Computed values

Crystal & Symmetry & Theory & Remark & Total magnetic moment [μB per formula unit] \\
\hline
La-Mg-Zn compound LaMg$_{11}$Zn & C2/m, monoclinic & r2SCAN meta-GGA & - & 0.00 \\
LiRuF$_6$ (lithium ruthenium fluoride) & P312, trigonal & PBEsol+SOC & another spin order may be lower & 2.98 \\
HfPtGe (hafnium platinum germanide) & Pnma, orthorhombic & r2SCAN meta-GGA & - & 0.00 \\
Mn-Li-Au compound Mn$_2$Li$_3$Au$_3$ & Pmmm, orthorhombic & DFT-LDA & not the ground state & 7.72 \\
HfZr$_2$O$_6$ (hafnium zirconium oxide) & Pca2$_1$, orthorhombic & r2SCAN meta-GGA & - & 0.00 \\
Fe$_3$PdB$_2$ (iron palladium boride) & Fmm2, orthorhombic & DFT-LDA & - & 6.10 \\
Mn-Pd-Au compound MnPd$_2$Au & P4/mmm, tetragonal & r2SCAN meta-GGA & - & 4.57 \\
NaTaO$_2$ (sodium tantalum oxide) & P$\bar{6}$m2, hexagonal & r2SCAN meta-GGA & - & 0.00 \\